Mo2GaAgO8 in No. 164 by HSE06 → electronic permittivity 3.44, refractive index 1.85, birefringence 0.107, reflectance below the gap 0.090, electronic polarisability 18.8 Å³ per formula unit
Na$_2$Ho$_2$B$_2$TeO$_{10}$ in P2$_1$/c by r2SCAN → electronic permittivity 3.18, ionic permittivity 6.35, refractive index 1.78, birefringence 0.027, reflectance below the gap 0.079, electronic polarisability 20.4 Å³ per formula unit
DyAgTe$_2$ in P$\bar{4}$2$_1$m by r2SCAN and r2SCAN+rVV10 → electronic permittivity 9.95, ionic permittivity 7.79, refractive index 3.15, birefringence 0.134, reflectance below the gap 0.269, electronic polarisability 20.8 Å³ per formula unit
potassium metathioborate (KBS$_2$) in R$\bar{3}$c by r2SCAN → electronic permittivity 3.35, ionic permittivity 2.85, refractive index 1.83, birefringence 0.344, reflectance below the gap 0.086, electronic polarisability 10.4 Å³ per formula unit
MnFe(PO$_4$)$_2$ in Pmc2$_1$ by HSE06 → electronic permittivity 3.59, refractive index 1.89, birefringence 0.104, reflectance below the gap 0.096, electronic polarisability 15.1 Å³ per formula unit
C5H10ErNO8 in P21 by r2SCAN and r2SCAN+rVV10 → electronic permittivity 2.62, ionic permittivity 3.55, refractive index 1.62, birefringence 0.038, reflectance below the gap 0.056, electronic polarisability 18.4 Å³ per formula unit
Na$_2$CdSnS$_4$ in I$\bar{4}$ by r2SCAN and r2SCAN+rVV10 → electronic permittivity 4.24, ionic permittivity 3.33, refractive index 2.06, birefringence 0.004, reflectance below the gap 0.120, electronic polarisability 25.7 Å³ per formula unit
SrVF6 in P-1 by HSE06 → electronic permittivity 2.50, refractive index 1.58, birefringence 0.049, reflectance below the gap 0.051, electronic polarisability 7.97 Å³ per formula unit